Crystal & Space group & Functional & Electron occupation of the 5p subshell per tin atom & tin 5p band centre (filled states only, Fermi level at zero) [eV] \\
\hline
Ca₂NiRhSn₂ & Pmc2₁ & DFT-r2SCAN & 3.3 & -2.58 \\